Simulation summary

Formula & Symmetry & Theory & Remark & Magnetic moment [μB/formula unit] \\
\hline
Mn₆ZnGe & P6̄m2 & HSE & another spin order may be lower & 25.67 \\
SrNiMnZn & R3m & GGA-PBEsol & another spin order may be lower & 3.37 \\
GeP₂ & Pbam & r²SCAN & - & 0.00 \\
K₂LiBF₆ & Fm3̄m & r²SCAN & - & 0.00 \\
CeHf7O16 & P2 & r²SCAN & - & 0.00 \\
BaFe2Al2 & C2/c & GGA-PBE & - & 0.00 \\
VFe₂Ni₂ & C2/m & r²SCAN & not the ground state; doubtful & 4.67 \\
TiFeO₃ & Amm2 & LAK & another spin order may be lower & 4.00 \\